SevenNet-0 (machine-learned potential) run on In3Ga3AsP2Sb3 (Pm) finished: conventional cell volume (12 atoms) = 343.5 Å³
PET-MAD-S 1.6 (machine-learned potential) run on LaNbS4 (C2/c, #15) finished: unit cell volume = 567.2 Å³, number of atoms in the cell = 24, volume per atom = 23.63 Å³
DFT-PBEsol run on Hf5Sn3N (P63/mcm, #193) finished: cell volume V = 336.6 Å³, number of atoms in the cell = 18
r2SCAN+rVV10 run on Sc5Hf6B10C6 (P-3m1, #164) finished: volume of the conventional unit cell = 300.5 Å³, number of formula units Z = 1, volume per atom = 11.13 Å³